First-principles data

LuDyFe4 in F-43m, no. 216 | PET-OMat-S (machine-learned potential) | cell volume V (24 atoms): 372.3 Å³ | volume per atom: 15.51 Å³
Pb2SSe in I41/amd | PET-MAD-S 1.6 (machine-learned potential) | cell volume V: 450.6 Å³ | number of atoms in the cell: 16
L21 ScPd2In | rev-vdW-DF2 | cell volume V (16 atoms): 281.5 Å³
SrLuInTe3 in C2/m, no. 12 | HSE06 | cell volume V (24 atoms): 824.2 Å³
Nb2O2(Se2O5)(SeO3)2 in Pc | r²SCAN | cell volume V (Z = 2): 553.3 Å³
Au2MnZrSe4 in Fmm2 | r²SCAN | cell volume V: 844.3 Å³ | number of atoms in the cell: 32
Ca3PAs in Pmm2, no. 25 | r2SCAN+D3(BJ) | cell volume V (Z = 1): 159.0 Å³
Ca4SbTe2Cl in I4/mmm, no. 139 | r²SCAN | cell volume V: 500.0 Å³ | number of formula units Z: 2 | volume per atom: 31.25 Å³
KNaSr4Si4P2N12 in P21 | PBEsol | cell volume V (48 atoms): 650.4 Å³ | volume per atom: 13.55 Å³
LaBN2 in R-3c, no. 167 | r²SCAN | cell volume V (hexagonal axes): 938.9 Å³ | number of formula units Z: 18 | volume per atom: 13.04 Å³
Zr5Pd3 in Pmmm, no. 47 | r²SCAN | cell volume V: 315.4 Å³ | number of atoms in the cell: 16 | volume per atom: 19.71 Å³
Co2Zn3Sb4 in C2/c, no. 15 | r2SCAN+rVV10 | cell volume V (Z = 8): 1353 Å³